Formula & Symmetry & Functional & Result \\
\hline
La$_{2}$AlGe$_{6}$ & C2/m & r²SCAN & principal EFG component V$_{zz}$ at the La site -3.46 ×10²¹ V/m²; η of the EFG at La 1; La quadrupolar coupling constant C$_{Q}$ (absolute value) 17.2 MHz; highest-frequency La NQR line 3.30 MHz; principal EFG component V$_{zz}$ at the Al site -1.43 ×10²¹ V/m²; η of the EFG at Al 0.90 \\
Pd$_{8}$In$_{2}$Se & Immm & r²SCAN & principal EFG component V$_{zz}$ at the In site -4.50 ×10²¹ V/m²; η of the EFG at In 0.33; In quadrupolar coupling constant C$_{Q}$ (absolute value) 83.9 MHz; highest-frequency In NQR line 13.9 MHz; principal EFG component V$_{zz}$ at the Se site 6.15 ×10²¹ V/m²; η of the EFG at Se 0.87 \\
Y$_{6}$GeP$_{2}$Se$_{3}$ & C2/m & r²SCAN & principal EFG component V$_{zz}$ at the Ge site -0.57 ×10²¹ V/m²; η of the EFG at Ge 0.62; Ge quadrupolar coupling constant C$_{Q}$ (absolute value) 2.69 MHz; highest-frequency Ge NQR line 0.434 MHz; principal EFG component V$_{zz}$ at the P site 0.49 ×10²¹ V/m²; η of the EFG at P 0.60 \\
CaPt$_{2}$InGe & P4/nmm & r²SCAN & principal EFG component V$_{zz}$ at the Ca site 1.12 ×10²¹ V/m²; η of the EFG at Ca 0.00; Ca quadrupolar coupling constant C$_{Q}$ (absolute value) 1.10 MHz; highest-frequency Ca NQR line 0.237 MHz; principal EFG component V$_{zz}$ at the In site -5.83 ×10²¹ V/m²; η of the EFG at In 0.00 \\
Y$_{6}$Sb$_{2}$As$_{3}$Te & C2/m & r2SCAN+rVV10 & principal EFG component V$_{zz}$ at the Sb site -0.74 ×10²¹ V/m²; η of the EFG at Sb 0.83; Sb quadrupolar coupling constant C$_{Q}$ (absolute value) 9.66 MHz; highest-frequency Sb NQR line 2.63 MHz; principal EFG component V$_{zz}$ at the Te site 2.91 ×10²¹ V/m²; η of the EFG at Te 0.90 \\
cubic Pm$_{2}$O$_{3}$ & - & r²SCAN & principal EFG component V$_{zz}$ at the O site 1.27 ×10²¹ V/m²; η of the EFG at O 0.76; O quadrupolar coupling constant C$_{Q}$ (absolute value) 0.788 MHz; highest-frequency O NQR line 0.217 MHz \\
TaNi$_{2}$Ir & Cmcm & r²SCAN & principal EFG component V$_{zz}$ at the Ta site -6.39 ×10²¹ V/m²; Ta quadrupolar coupling constant C$_{Q}$ (absolute value) 490 MHz; highest-frequency Ta NQR line 105 MHz; principal EFG component V$_{zz}$ at the Ni site 1.65 ×10²¹ V/m²; η of the EFG at Ni 0.77 \\
CdZnAsBr & R3m & r2SCAN+rVV10 & principal EFG component V$_{zz}$ at the As site 16.1 ×10²¹ V/m²; η of the EFG at As 0.00; As quadrupolar coupling constant C$_{Q}$ (absolute value) 121 MHz; highest-frequency As NQR line 60.6 MHz; principal EFG component V$_{zz}$ at the Br site -4.59 ×10²¹ V/m²; η of the EFG at Br 0.00 \\
LaMg$_{2}$Au$_{4}$Al & R$\bar{3}$m & r²SCAN & principal EFG component V$_{zz}$ at the La site 1.80 ×10²¹ V/m²; η of the EFG at La 0.00; La quadrupolar coupling constant C$_{Q}$ (absolute value) 8.98 MHz; highest-frequency La NQR line 1.92 MHz; principal EFG component V$_{zz}$ at the Mg site 0.71 ×10²¹ V/m²; η of the EFG at Mg 0.00 \\
C$_{6}$H$_{12}$CaMnO$_{12}$ & C2/c & r2SCAN+U+rVV10 & principal EFG component V$_{zz}$ at the Ca site -1.55 ×10²¹ V/m²; η of the EFG at Ca 0.60; Ca quadrupolar coupling constant C$_{Q}$ (absolute value) 1.53 MHz; highest-frequency Ca NQR line 0.316 MHz; principal EFG component V$_{zz}$ at the Mn site -2.91 ×10²¹ V/m²; η of the EFG at Mn 0.84 \\
ZrTiPdAg & P4mm & r²SCAN & principal EFG component V$_{zz}$ at the Zr site 2.26 ×10²¹ V/m²; η of the EFG at Zr 0.00; Zr quadrupolar coupling constant C$_{Q}$ (absolute value) 9.62 MHz; highest-frequency Zr NQR line 2.88 MHz; principal EFG component V$_{zz}$ at the Ti site 1.58 ×10²¹ V/m²; η of the EFG at Ti 0.00 \\
LiCuAu2 & P4/mmm & r²SCAN & principal EFG component V$_{zz}$ at the Li site -0.01 ×10²¹ V/m²; principal EFG component V$_{zz}$ at the Cu site -1.18 ×10²¹ V/m²; η of the EFG at Cu 0.00; Cu quadrupolar coupling constant C$_{Q}$ (absolute value) 6.26 MHz; highest-frequency Cu NQR line 3.13 MHz \\
KCdPO$_{4}$ & Cmcm & r²SCAN & principal EFG component V$_{zz}$ at the P site -0.66 ×10²¹ V/m²; η of the EFG at P 0.63 \\
RhZnIn & P-62m & r²SCAN & principal EFG component V$_{zz}$ at the Zn site -4.03 ×10²¹ V/m²; η of the EFG at Zn 0.08; Zn quadrupolar coupling constant C$_{Q}$ (absolute value) 11.9 MHz; highest-frequency Zn NQR line 3.57 MHz; principal EFG component V$_{zz}$ at the In site 5.95 ×10²¹ V/m²; η of the EFG at In 0.54 \\
TaNb6Ru5 & Cmmm & r²SCAN & principal EFG component V$_{zz}$ at the Ta site -2.83 ×10²¹ V/m²; η of the EFG at Ta 0.72; Ta quadrupolar coupling constant C$_{Q}$ (absolute value) 217 MHz; highest-frequency Ta NQR line 43.9 MHz \\
Ba$_{6}$Bi$_{2}$AsP & P2$_{1}$/c & r2SCAN+rVV10 & principal EFG component V$_{zz}$ at the Bi site -12.3 ×10²¹ V/m²; η of the EFG at Bi 0.20; Bi quadrupolar coupling constant C$_{Q}$ (absolute value) 125 MHz; highest-frequency Bi NQR line 20.8 MHz; principal EFG component V$_{zz}$ at the As site 3.54 ×10²¹ V/m²; η of the EFG at As 0.52 \\
Rb$_{2}$LiAlP$_{2}$ & Ibam & r2SCAN+rVV10 & principal EFG component V$_{zz}$ at the Rb site -1.35 ×10²¹ V/m²; η of the EFG at Rb 0.03; Rb quadrupolar coupling constant C$_{Q}$ (absolute value) 4.37 MHz; highest-frequency Rb NQR line 2.19 MHz; principal EFG component V$_{zz}$ at the Li site 0.137 ×10²¹ V/m²; η of the EFG at Li 0.04 \\
LaMnInSe3 & Cmcm & r2SCAN+rVV10 & principal EFG component V$_{zz}$ at the La site 7.30 ×10²¹ V/m²; η of the EFG at La 0.18; La quadrupolar coupling constant C$_{Q}$ (absolute value) 36.4 MHz; highest-frequency La NQR line 7.77 MHz; principal EFG component V$_{zz}$ at the Mn site -3.20 ×10²¹ V/m²; η of the EFG at Mn 0.46 \\
LaTh$_{3}$N$_{4}$ & Cmmm & r²SCAN & principal EFG component V$_{zz}$ at the La site 3.14 ×10²¹ V/m²; η of the EFG at La 0.93; La quadrupolar coupling constant C$_{Q}$ (absolute value) 15.7 MHz; highest-frequency La NQR line 3.04 MHz \\
Sc$_{3}$Ru$_{4}$Ga & P4/mmm & r²SCAN & principal EFG component V$_{zz}$ at the Ga site -2.48 ×10²¹ V/m²; η of the EFG at Ga 0.00; Ga quadrupolar coupling constant C$_{Q}$ (absolute value) 10.3 MHz; highest-frequency Ga NQR line 5.13 MHz \\
Li$_{6}$GeO$_{4}$Br$_{2}$ & F$\bar{4}$3m & r²SCAN & principal EFG component V$_{zz}$ at the Li site -0.44 ×10²¹ V/m²; η of the EFG at Li 0.17; Li quadrupolar coupling constant C$_{Q}$ (absolute value) 0.426 MHz; highest-frequency Li NQR line 0.214 MHz; principal EFG component V$_{zz}$ at the Ge site 0.00 ×10²¹ V/m²; principal EFG component V$_{zz}$ at the O site 9.46 ×10²¹ V/m² \\
Mo$_{2}$MnSnN & P4/mmm & r²SCAN & principal EFG component V$_{zz}$ at the Mo site -11.5 ×10²¹ V/m²; η of the EFG at Mo 1; Mo quadrupolar coupling constant C$_{Q}$ (absolute value) 6.14 MHz; highest-frequency Mo NQR line 1.63 MHz; principal EFG component V$_{zz}$ at the Mn site -6.42 ×10²¹ V/m²; η of the EFG at Mn 0.00 \\
Ag$_{2}$Zn$_{3}$ & R$\bar{3}$m & r²SCAN & principal EFG component V$_{zz}$ at the Ag site 2.37 ×10²¹ V/m²; η of the EFG at Ag 0.00 \\
La$_{5}$Ge$_{3}$Se & P6$_{3}$/mcm & r²SCAN & principal EFG component V$_{zz}$ at the Ge site 6.96 ×10²¹ V/m²; η of the EFG at Ge 0.19; Ge quadrupolar coupling constant C$_{Q}$ (absolute value) 33.0 MHz; highest-frequency Ge NQR line 5.48 MHz; principal EFG component V$_{zz}$ at the Se site -1.82 ×10²¹ V/m²; η of the EFG at Se 0.00 \\
Sr$_{2}$AuZn$_{4}$Ge$_{3}$ & P$\bar{4}$m2 & r²SCAN & principal EFG component V$_{zz}$ at the Sr site -2.43 ×10²¹ V/m²; η of the EFG at Sr 0.58; Sr quadrupolar coupling constant C$_{Q}$ (absolute value) 17.9 MHz; highest-frequency Sr NQR line 2.91 MHz \\
MoRh$_{5}$ & Cmmm & r²SCAN & principal EFG component V$_{zz}$ at the Mo site 1.51 ×10²¹ V/m²; η of the EFG at Mo 0.33; Mo quadrupolar coupling constant C$_{Q}$ (absolute value) 0.801 MHz; highest-frequency Mo NQR line 0.236 MHz \\
NaPdH3 & Pm-3m & r²SCAN & principal EFG component V$_{zz}$ at the Na site 0.00 ×10²¹ V/m²; principal EFG component V$_{zz}$ at the Pd site 0.00 ×10²¹ V/m²; principal EFG component V$_{zz}$ at the H site 0.82 ×10²¹ V/m²; η of the EFG at H 0.00; H quadrupolar coupling constant C$_{Q}$ (absolute value) 0.057 MHz; highest-frequency H NQR line 0.043 MHz \\
Sr$_{6}$P$_{3}$F & Cmc2$_{1}$ & r2SCAN+rVV10 & principal EFG component V$_{zz}$ at the F site -0.46 ×10²¹ V/m²; η of the EFG at F 0.24 \\
Hf4PdGa & I422 & r²SCAN & principal EFG component V$_{zz}$ at the Hf site 10.2 ×10²¹ V/m²; η of the EFG at Hf 0.87; Hf quadrupolar coupling constant C$_{Q}$ (absolute value) 835 MHz; highest-frequency Hf NQR line 164 MHz; principal EFG component V$_{zz}$ at the Pd site -1.82 ×10²¹ V/m²; η of the EFG at Pd 0.00 \\
PbV$_{2}$Cl$_{6}$ & P$\bar{3}$1m & r2SCAN+U+rVV10 & principal EFG component V$_{zz}$ at the Pb site -4.36 ×10²¹ V/m²; η of the EFG at Pb 0.00; principal EFG component V$_{zz}$ at the V site 0.043 ×10²¹ V/m²; η of the EFG at V 0.00; V quadrupolar coupling constant C$_{Q}$ (absolute value) 0.054 MHz; highest-frequency V NQR line 0.012 MHz \\
TiTaWRh & P4mm & r²SCAN & principal EFG component V$_{zz}$ at the Ti site 0.08 ×10²¹ V/m²; η of the EFG at Ti 0.00; Ti quadrupolar coupling constant C$_{Q}$ (absolute value) 0.464 MHz; highest-frequency Ti NQR line 0.100 MHz; principal EFG component V$_{zz}$ at the Ta site 2.39 ×10²¹ V/m²; η of the EFG at Ta 0.00 \\
La$_{2}$Cu$_{3}$AuAl$_{4}$ & P$\bar{4}$m2 & r²SCAN & principal EFG component V$_{zz}$ at the La site 5.20 ×10²¹ V/m²; η of the EFG at La 0.05; La quadrupolar coupling constant C$_{Q}$ (absolute value) 25.9 MHz; highest-frequency La NQR line 5.54 MHz \\